According to r2SCAN+rVV10 with HSE06 band edges, the Pnma CuSbS2(001)/P-4m2 Si3Ge(110) [diamond structure (100)] interface has a conduction offset (film less substrate) of 0.68 eV. At the r2SCAN+rVV10 with dielectric-dependent hybrid r2SCAN band edges level, the I-42d CuGaS2(110)/F-43m ZnS(110) interface (remark: this method missed its lab check) shows a conduction offset (film less substrate) of -0.43 eV. At the r2SCAN+rVV10 with HSE06 band edges level, the R3m Sb2TeSe2(0001)/I4/mmm Ba2SnO4(001) interface shows a conduction offset (film less substrate) of -3.45 eV.